Simulation summary

With DFT (r2SCAN), we obtain for BaNd2Sc2O7 in P4_2/mnm, tetragonal a conventional cell volume of 685.0 Å³ and a number of atoms in the cell of 48.
Calculations on K2SrNb2O7 in I4/mmm with r²SCAN+rVV10 yield a cell volume (Z = 2) of 341.5 Å³ and a volume per atom of 14.23 Å³.